With r2SCAN, we obtain for CuAuZnAl in F-43m a plasma frequency of 8.37 eV, a rms Fermi velocity of 14.6 ×10⁵ m/s and a resistivity times mean free path of 10.3 ×10⁻¹⁶ Ω m².